DFT results

According to r2SCAN+rVV10, CsAmI₃ (space group Cmcm) has a total magnetic moment of 7.0 μB/formula unit.
According to r²SCAN, LiLaCdSb₂ (space group P3m1) has a total magnetic moment of 0.00 μB/formula unit.